Task: estimate the r²SCAN result for CaHfS3 [Pnma].
Answer: formation energy -2.04 eV per atom

Q: What does BEEF-vdW give for Na2La4Ta2S11O [P1] (remark: doubtful: it includes the strain energy of another functional's geometry)?
A: The formation energy is -1.82 eV per atom.